Simulation summary

Within a learned potential, harmonic, on a structure that the potential relaxed and DFT didn't, SrLaOs2N4 (No. 123) is found to have a ratio of the lowest phonon gap's upper edge to its lower (1 if there is no gap) by a learned potential of 1.04, a zero-point energy by a learned potential of 63.0 meV per atom and a vibrational entropy at 298 K by a learned potential of 182.4 J/(mol K).

Within a learned potential, quasi-harmonic to first order, at constant pressure, on a structure that the potential relaxed and DFT didn't, Li2CoCrO4 (P2/m) is found to have a heat capacity at constant pressure at 300 K by a learned potential of 145.6 J/(mol K).

Within PBEsol+DMFT at 600 K with a fixed double counting, paramagnetic, filled skutterudite LaFe4As12 is found to have a paramagnet's gap by DMFT of 0.0 eV, a mass enhancement by DMFT of 1.3, an electronic heat capacity coefficient γ by DMFT, per formula unit of 45.4 mJ/(mol K²), a largest instantaneous local moment along one axis by DMFT of 1.65 μB and a paramagnet's largest lasting local moment along one axis by DMFT of 0.3 μB. When it is measured, the band gap is 0 eV (a metal, no gap) and the Sommerfeld coefficient is 134 mJ/(mol K²) (filled skutterudite, from fit above the Curie temperature, specific heat).

Within GGA-PBE, zincblende boron nitride (BN) is found to have a mean linear thermal expansion coefficient at 300 K of 1.804 10⁻⁶/K, a mean Grüneisen parameter at 300 K of 0.871, a heat capacity at constant pressure at 300 K of 16.586 J/(mol K) and an entropy at 298.15 K of 6.854 J/(mol K). In experiments on it, the linear thermal expansion coefficient is 4.7 10⁻⁶/K (cubic, 298 to 1173 K) and the heat capacity is 15.97 J/(mol K) (cubic (zincblende), 300 K). In experiments on BN (phase not stated), the standard entropy is 3.67 cal/(mol K) (298 K).